Calculated properties

## Sc5Pt2As (I4/mcm, tetragonal)
DFT-r2SCAN results
mean atoms-in-molecules (AIM) charge on Sc: 1.44 e
mean atoms-in-molecules (AIM) charge on Pt: -2.38 e
mean atoms-in-molecules (AIM) charge on As: -2.17 e

## Ba3Pt7In2 (R-3m)
DFT-r2SCAN results
mean atoms-in-molecules (AIM) charge on Ba: 1.27 e
mean atoms-in-molecules (AIM) charge on Pt: -0.73 e
mean atoms-in-molecules (AIM) charge on In: 0.66 e